- CoPdNi2 in R3m, (0001)-plane biaxial strain: -1.2%: PBEsol+DMFT Sommerfeld coefficient γ 74.36 mJ/(mol K²)
- La6Ag3Al in P21/m: r2SCAN meta-GGA energy above the convex hull 42 meV/atom, cohesive energy 3.80 eV atom⁻¹, total DOS at the Fermi energy 0.93 per eV per atom, band-structure Sommerfeld coefficient γ_band 21.9 mJ/(mol K²), density ρ 6.66 g/cm³
- orthorhombic Y3Ge5: r2SCAN meta-GGA energy above the convex hull 0.0 meV/atom, cohesive energy 4.74 eV atom⁻¹, total DOS at the Fermi energy 0.35 per eV per atom, band-structure Sommerfeld coefficient γ_band 6.72 mJ/(mol K²), density ρ 6.08 g/cm³
- W2MoSiC4 in P3m1, P3m1 ordering, 10% unlike pairs: PBEsol+DMFT Sommerfeld coefficient γ 10.936 mJ/(mol K²)